r²SCAN run on V3C (Cmcm, #63) finished: cell volume = 172.3 Å³, number of formula units Z = 4
r²SCAN run on In4Ni4BiSb3 (P-43m) finished: cell volume = 245.5 Å³, number of formula units Z = 1